Calculations on RuO4 (C2/c, No. 15) (at 3 GPa) with r2SCAN+D3(BJ) yield a volume per atom of 12.9 Å³/atom.